Computed values

Compound  Theory  Interlayer distance at the interface [Å]
Zn(0001) on top of La2SiO5(−101)  r²SCAN+rVV10  2.30
CuPd(110) on top of N-terminated Ta2N(11−21)  r²SCAN+rVV10  1.51
Pt(001) on top of ReO3(110)  r²SCAN+rVV10  1.50
Ti(0001) on LaScO3(100) (orthorhombic perovskite structure)  r²SCAN+rVV10  1.23